Calculated properties

Within r2SCAN, Ca5Zn2Sn5 (Immm) is found to have a bare intraband plasma frequency ħω_p of 3.24 eV, a smallest principal Drude plasma energy ħω_p of 2.51 eV, a position of the lowest plasmon resonance of 12.19 eV, a solar absorptance of an opaque sample of 47 %, a daylight transmission at 10 nm thickness of 21 % and a hyperbolic bandwidth of 0.00 eV.
Within r2SCAN, triclinic Cu₂NiLa (P-1, triclinic) is found to have a bare intraband plasma frequency ħω_p of 3.30 eV, a smallest principal Drude plasma energy ħω_p of 2.78 eV, a position of the lowest plasmon resonance of 11.73 eV, a solar absorptance of an opaque sample of 43 %, a daylight transmission at 10 nm thickness of 24 % and a hyperbolic bandwidth of 0.00 eV.
hexagonal InRhNd (P-62m, hexagonal) was studied in r2SCAN, where its bare intraband plasma frequency ħω_p equals 3.37 eV, its smallest principal Drude plasma energy ħω_p equals 2.83 eV, its position of the lowest plasmon resonance equals 12.84 eV, its solar absorptance of an opaque sample equals 41 %, its daylight transmission at 10 nm thickness equals 23 % and its hyperbolic bandwidth equals 0.00 eV.
GdOs2Si2 (I4/mmm) was studied in r2SCAN, where its bare intraband plasma frequency ħω_p equals 4.74 eV, its smallest principal Drude plasma energy ħω_p equals 4.27 eV, its position of the lowest plasmon resonance equals 20.50 eV, its solar absorptance of an opaque sample equals 49 %, its daylight transmission at 10 nm thickness equals 39 % and its hyperbolic bandwidth equals 0.00 eV.
Within r2SCAN, orthorhombic AgRa₂O₃ (Immm, orthorhombic) is found to have a bare intraband plasma frequency ħω_p of 2.50 eV, a smallest principal Drude plasma energy ħω_p of 0.12 eV, a position of the lowest plasmon resonance of 1.96 eV, an interband transition threshold of 2.36 eV, a width of the transparent window on the high-energy side of the plasmon of 0.40 eV and a solar absorptance of an opaque sample of 69 %.
AgAuSn2 (R3m) was studied in r2SCAN, where its bare intraband plasma frequency ħω_p equals 7.04 eV, its smallest principal Drude plasma energy ħω_p equals 6.85 eV, its position of the lowest plasmon resonance equals 11.67 eV, its −ε1/ε2 at 633 nm equals 1.6, its solar absorptance of an opaque sample equals 22 % and its daylight transmission at 10 nm thickness equals 25 %.
hexagonal AuCuCa (P-6m2, hexagonal) was studied in r2SCAN, where its bare intraband plasma frequency ħω_p equals 5.91 eV, its smallest principal Drude plasma energy ħω_p equals 4.79 eV, its position of the lowest plasmon resonance equals 7.64 eV, its −ε1/ε2 at 633 nm equals 0.99 and its solar absorptance of an opaque sample equals 37 %.
rhombohedral Y₈P₃NS₄ (R-3m, rhombohedral) was studied in r2SCAN, where its bare intraband plasma frequency ħω_p equals 3.86 eV, its smallest principal Drude plasma energy ħω_p equals 3.57 eV, its position of the lowest plasmon resonance equals 1.93 eV, its width of the transparent window on the high-energy side of the plasmon equals 0.00 eV, its solar absorptance of an opaque sample equals 52 % and its daylight transmission at 10 nm thickness equals 84 %.
orthorhombic Ni₃Si₂ (Pnma, orthorhombic) was studied in r2SCAN, where its bare intraband plasma frequency ħω_p equals 4.08 eV, its smallest principal Drude plasma energy ħω_p equals 3.08 eV, its position of the lowest plasmon resonance equals 19.54 eV, its −ε1/ε2 at 633 nm equals 0.33, its solar absorptance of an opaque sample equals 40 % and its daylight transmission at 10 nm thickness equals 35 %.
hexagonal Ti₃BBi (P6₃/mmc, hexagonal) was studied in r2SCAN, where its bare intraband plasma frequency ħω_p equals 2.02 eV, its position of the lowest plasmon resonance equals 17.78 eV, its solar absorptance of an opaque sample equals 46 %, its daylight transmission at 10 nm thickness equals 34 %, its hyperbolic bandwidth equals 0.00 eV and its mean imaginary dielectric constant ε₂ due to interband transitions at wavelengths of 800 to 2500 nm equals 42.
Within r2SCAN, orthorhombic AuY₃C (Pnma, orthorhombic) is found to have a bare intraband plasma frequency ħω_p of 1.75 eV, a smallest principal Drude plasma energy ħω_p of 1.40 eV, a position of the lowest plasmon resonance of 13.29 eV, a solar absorptance of an opaque sample of 54 %, a daylight transmission at 10 nm thickness of 34 % and a hyperbolic bandwidth of 0.00 eV.
Within r2SCAN, orthorhombic Al₃Zn₈Ba₃ (Immm, orthorhombic) is found to have a bare intraband plasma frequency ħω_p of 3.62 eV, a smallest principal Drude plasma energy ħω_p of 2.77 eV, a position of the lowest plasmon resonance of 10.51 eV, a −ε1/ε2 at 633 nm of 0.19, a solar absorptance of an opaque sample of 36 % and a daylight transmission at 10 nm thickness of 19 %.
Within r2SCAN, tetragonal ZnPt₂TiLa (I-4m2, tetragonal) is found to have a bare intraband plasma frequency ħω_p of 3.32 eV, a smallest principal Drude plasma energy ħω_p of 2.25 eV, a position of the lowest plasmon resonance of 11.74 eV, a −ε1/ε2 at 633 nm of 0.04, a solar absorptance of an opaque sample of 44 % and a daylight transmission at 10 nm thickness of 29 %.
Within r2SCAN, monoclinic BiIn₄Ag (C2/m, monoclinic) is found to have a bare intraband plasma frequency ħω_p of 5.22 eV, a smallest principal Drude plasma energy ħω_p of 4.21 eV, a position of the lowest plasmon resonance of 10.92 eV, a −ε1/ε2 at 633 nm of 1.2, a solar absorptance of an opaque sample of 19 % and a daylight transmission at 10 nm thickness of 15 %.
Within r2SCAN, tetragonal Zn₂CuNi₃ (P4/mmm, tetragonal) is found to have a bare intraband plasma frequency ħω_p of 5.01 eV, a smallest principal Drude plasma energy ħω_p of 4.62 eV, a position of the lowest plasmon resonance of 14.03 eV, a −ε1/ε2 at 633 nm of 0.57, a solar absorptance of an opaque sample of 36 % and a daylight transmission at 10 nm thickness of 32 %.
Within r2SCAN, tetragonal AlFeCr (I4mm, tetragonal) is found to have a bare intraband plasma frequency ħω_p of 3.26 eV, a position of the lowest plasmon resonance of 17.72 eV, a solar absorptance of an opaque sample of 46 %, a daylight transmission at 10 nm thickness of 18 % and a mean imaginary dielectric constant ε₂ due to interband transitions at wavelengths of 800 to 2500 nm of 25.
Within r2SCAN, orthorhombic ZnZr₂P (Amm2, orthorhombic) is found to have a bare intraband plasma frequency ħω_p of 3.71 eV, a smallest principal Drude plasma energy ħω_p of 3.09 eV, a position of the lowest plasmon resonance of 17.71 eV, a solar absorptance of an opaque sample of 50 %, a daylight transmission at 10 nm thickness of 32 % and a hyperbolic bandwidth of 0.00 eV.
PrCo2B2C (I4/mmm) was studied in r2SCAN, where its bare intraband plasma frequency ħω_p equals 3.22 eV, its smallest principal Drude plasma energy ħω_p equals 2.19 eV, its position of the lowest plasmon resonance equals 17.62 eV, its −ε1/ε2 at 633 nm equals 0.06, its solar absorptance of an opaque sample equals 44 % and its daylight transmission at 10 nm thickness equals 20 %.
tetragonal In₂TiMg (P4/mmm, tetragonal) was studied in r2SCAN, where its bare intraband plasma frequency ħω_p equals 3.49 eV, its position of the lowest plasmon resonance equals 12.86 eV, its solar absorptance of an opaque sample equals 40 %, its daylight transmission at 10 nm thickness equals 12 % and its mean imaginary dielectric constant ε₂ due to interband transitions at wavelengths of 800 to 2500 nm equals 35.
Within r2SCAN, FeCoAlSi (Pmmm) is found to have a bare intraband plasma frequency ħω_p of 3.71 eV, a smallest principal Drude plasma energy ħω_p of 3.38 eV, a position of the lowest plasmon resonance of 23.12 eV, a solar absorptance of an opaque sample of 52 %, a daylight transmission at 10 nm thickness of 29 % and a hyperbolic bandwidth of 0.00 eV.
Within r2SCAN, hexagonal Hg₂Th (P6₃/mmc, hexagonal) is found to have a bare intraband plasma frequency ħω_p of 1.79 eV, a smallest principal Drude plasma energy ħω_p of 1.45 eV, a position of the lowest plasmon resonance of 11.94 eV, a −ε1/ε2 at 633 nm of 0.21, a solar absorptance of an opaque sample of 41 % and a daylight transmission at 10 nm thickness of 21 %.
tetragonal Ga₄Pt₃La (P4/mmm, tetragonal) was studied in r2SCAN, where its bare intraband plasma frequency ħω_p equals 5.75 eV, its smallest principal Drude plasma energy ħω_p equals 4.27 eV, its position of the lowest plasmon resonance equals 14.10 eV, its −ε1/ε2 at 633 nm equals 1.2, its solar absorptance of an opaque sample equals 32 % and its daylight transmission at 10 nm thickness equals 45 %.
orthorhombic CuPt₂Y₂ (Immm, orthorhombic) was studied in r2SCAN, where its bare intraband plasma frequency ħω_p equals 3.57 eV, its smallest principal Drude plasma energy ħω_p equals 2.55 eV, its position of the lowest plasmon resonance equals 12.04 eV, its −ε1/ε2 at 633 nm equals 0.14, its solar absorptance of an opaque sample equals 43 % and its daylight transmission at 10 nm thickness equals 32 %.
Within r2SCAN, orthorhombic RhNi₂Nb (Pmmn, orthorhombic) is found to have a bare intraband plasma frequency ħω_p of 2.80 eV, a smallest principal Drude plasma energy ħω_p of 2.63 eV, a position of the lowest plasmon resonance of 14.60 eV, a solar absorptance of an opaque sample of 38 %, a daylight transmission at 10 nm thickness of 10 % and a hyperbolic bandwidth of 0.00 eV.